First-principles data

When Ag₄Cd₅Al (space group P4/mmm) is calculated with r2SCAN, the cell volume is 189.2 Å³ and the number of atoms in the cell is 10. When LuHfIr₆Te₄ (space group P-3m1) is calculated with r2SCAN+D4, the unit cell volume is 243.6 Å³ and the number of atoms in the cell is 12. When o-HfO₂ (space group Pca2₁) is calculated with MACE-MPA-0 (machine-learned potential), the unit cell volume (Z = 4) is 134.9 Å³. We ran r2SCAN+U+rVV10 on NaCdVCl₆ (space group P-31c) and found that its conventional cell volume (Z = 2) is 426.8 Å³.